* Sr2GdBiO6 (space group P21/c), at 600 K: r²SCAN phonon frequency below which 50% of the heat is carried for a grain size of 100 nm 58 cm-1, phonon frequency below which 90% of the heat is carried for a grain size of 100 nm 187 cm-1
* ScPdPtZn (space group F-43m): r²SCAN V/N 15.8 Å3/atom
* K2AgSb (space group Cmcm, no. 63): r²SCAN+D4 (remark: doubtful: it includes the strain energy of another functional's geometry) heat of formation -0.47 eV atom⁻¹
* Si2Sb3 (space group C2/c, no. 15): r²SCAN+rVV10 V/N 27.0 Å3/atom
* Ni3PtSe8 (space group R-3m, no. 166): r²SCAN+rVV10 nickel 3d occupation number per atom 8.6, Ni 3d-band center vs. E_F (occupied states) -2.94 eV, platinum 5d occupation number per atom 8.4, Pt 5d-band center vs. E_F (occupied states) -4.44 eV, selenium 4p occupation number per atom 4.3, Se 4p-band center vs. E_F (occupied states) -3.61 eV
* Sc6BiAs3P2 (space group C2/m, no. 12): r²SCAN unscreened Drude plasma energy 2.48 eV, smallest principal value of unscreened ħω_p 2.39 eV, energy of the lowest-lying plasmon 16.97 eV, solar absorptance of an opaque sample 58 %, luminous transmittance of a 10 nm thick film 31 %, spectral width of the hyperbolic regime 0.00 eV
* FeSi-type osmium monosilicide: optB86b-vdW heat of formation -0.32 eV atom⁻¹; vs experimental value: formation enthalpy -65.2 kJ/mol (298 K)
* Gd2GeO5 (space group Pnma): r²SCAN and HSE06 frequency of the strongest IR mode 275 cm-1, integrated molar absorption coefficient of the strongest IR band 1690 km/mol, IR intensity summed over all modes 6171 km/mol, highest polar LO phonon frequency 831 cm-1
* Ba2MgPt2 (space group Ibam, no. 72): r²SCAN heat of formation -0.73 eV atom⁻¹
* MgNiGe (space group Pnma, no. 62): r²SCAN incompressibility 107 GPa
* C17H13BF4N2O3 (space group P-1, no. 2): r²SCAN+rVV10 heat of formation -0.55 eV atom⁻¹
* Li3Cr2PaTe6 (space group C2/m, no. 12): r²SCAN+rVV10 Te 5s-band center vs. E_F (occupied states) -11.44 eV, tellurium 5p occupation number per atom 4.6, Te 5p-band center vs. E_F (occupied states) -3.08 eV